Calculated properties

NaRa2ReO6 (Fm-3m, #225) / HSE06+BSE / binding energy Eb of the lowest-energy direct exciton: 1.431 eV / lowest dipole-allowed exciton energy: 2.468 eV
Ca2Pt4ZnSb3 (P-4m2, #115) / r2SCAN / ωp: 4.45 eV / root-mean-square Fermi velocity: 6.14 ×10⁵ m/s / product of resistivity and mean free path: 16.0 ×10⁻¹⁶ Ω m² / plasma frequency along the direction where it is lowest: 3.95 eV / ωp,max: 4.68 eV / ρλ product along the best axis: 14.2 ×10⁻¹⁶ Ω m²
rhombohedral Bi4Se3(0001)/tetragonal germanium dioxide (100) interface / r2SCAN+rVV10 (remark: this method failed a lab check: work of separation) / work of interfacial separation: 0.323 J/m^2
double perovskite La2MgGeO6(10-14) / the study of adsorption in HSE06 (starting from r2SCAN's structures) / ΔE_ads(OH) at the HSE06 level: 1.34 eV
Sr2CoAsN (P4/mmm) / r2SCAN / ε″ (interband, 0.5 eV): 8.4 / ε″ (interband, 0.75 eV): 2.9 / ε″ (interband, 1 eV): 3.7 / ε″ (interband, 1.25 eV): 4.8 / ε″ (interband, 1.5 eV): 6.7 / ε″ (interband, 2 eV): 7.2
In3Al3NP5 (P3m1) / GFN1-xTB (tight binding) / cell volume per atom: 22.3 Å³/atom
Cu3Te4 (C2/m) / r2SCAN / average net Bader charge per Cu atom: 0.23 e / average net Bader charge per Te atom: -0.17 e
Li2CO3 (P6_3/mmc, #194) / HSE06 / density: 2.141 g/cm³ / ⟨dNN⟩: 1.603 angstrom / lattice constant a: 4.879 angstrom / lattice parameter c: 5.561 angstrom / mean interatomic distance between lithium and its 6 nearest neighbouring atoms: 2.260 angstrom; vs lab value: Li2CO3 (monoclinic, C2/c): density 2.11 g/cm³ (298 K)
K3PrPm2O6 (C2/m, #12) / r2SCAN shifted to the HSE06 gap / n(0): 1.84 / ε∞: 3.38 / RI at 589 nm: 1.87 / long-wavelength birefringence: 0.090 / birefringence value (Δn) at λ = 589 nm: 0.098 / Abbe's number: 37
ZrNb2C2 (R-3m) / r2SCAN / cell volume per atom: 13.7 Å³/atom
Y2ZrIr3 (P6_3/mmc, #194) / r2SCAN / Zr–Ir nearest-neighbor distance: 2.70 angstrom / Y–Ir nearest-neighbor distance: 3.01 angstrom
Nb2RhPt (I4/mmm, #139) / r2SCAN / average QTAIM atomic volume of Nb: 13.4 Å^3 / average QTAIM atomic volume of Rh: 17.1 Å^3 / average QTAIM atomic volume of Pt: 19.7 Å^3
WO2(SeO3) (Cc, #9) / r2SCAN (remark: signs depend on the cell's orientation) / linear electro-optic coefficient r33: -31.7 pm/V / linear electro-optic coefficient r53: 31.3 pm/V / linear electro-optic coefficient r11: 20.1 pm/V / linear electro-optic coefficient r13: -16.9 pm/V / linear electro-optic coefficient r23: -15.2 pm/V / linear electro-optic coefficient r31: 14.6 pm/V
FePt2Ni2 (R3m, #160) / PBEsol+DMFT / long-time d-shell moment in the paramagnet (maximum over sites): 2.637 μ_B / largest equal-time local magnetic moment of any d shell: 2.847 μ_B
Y4AsP2Te (Cmmm, #65) / MACE-MPA-0 (machine-learned potential) (remark: without LO-TO splitting) / highest-frequency Γ mode without LO–TO splitting: 254 cm⁻¹
In0.4375Al0.375Ga0.1875As–In0.8125Al0.1875P heterointerface on InP(001) / HSE06 with spin–orbit coupling / barrier height for electrons going from In0.4375Al0.375Ga0.1875As to In0.8125Al0.1875P: 0.157 eV / barrier height for holes going from In0.4375Al0.375Ga0.1875As to In0.8125Al0.1875P: 0.319 eV / theoretical band gap of In0.4375Al0.375Ga0.1875As: 1.199 eV / theoretical band gap of In0.8125Al0.1875P: 1.676 eV
SrMg2Sn (P4/nmm, #129) / r2SCAN / cell volume per atom: 29.8 Å³/atom
AlNbO4 (F-43m, #216) / SevenNet-0+D3(BJ) (machine-learned potential) / lowest ω_opt(Γ) (< 0 if imaginary): 26.10 cm⁻¹
Ni2PtCu5 (I4/mmm, #139) / r2SCAN / DOS at EF: 0.50 per eV per atom
gruzdevite (Cu6Hg3Sb4S12) / r2SCAN / hole eff. mass (ab plane): 0.67 mₑ / effective hole mass along the crystallographic c axis: 1.3 mₑ
BeHgGe2P4 (Aem2) / PET-MAD-S 1.6 (machine-learned potential) / polycrystalline transverse sound velocity: 2.988 km s⁻¹ / Debye temperature derived from elastic moduli: 364.5 K
RbSnIO6 (P6_322, #182), T = 600 K / r2SCAN / median speed of the phonons responsible for heat conduction along the easiest heat-flow direction: 2.2 km s⁻¹ / median lifetime of heat-carrying phonons along the direction of highest thermal conductivity: 4.0 ps
CaLa3Bi4 (Pm-3m, #221) / r2SCAN+rVV10 / Vzz(Ca): 0.00 ×10²¹ V/m² / Vzz(La): -0.43 ×10²¹ V/m² / quadrupole asymmetry parameter for lanthanum: 0.00 / magnitude of e²qQ/h at the La site: 2.15 MHz / maximum lanthanum nuclear quadrupole resonance (NQR) frequency: 0.461 MHz
Sr3P14 (P2_1/c, #14), Ge_P center, site multiplicity 4, Wyckoff letter e, coordinates 0.38 0.71 0.73 / DD-RSH-CAM / (+/-) transition level above the valence band: 1.00 eV / (+/-) transition level below the conduction band: 1.75 eV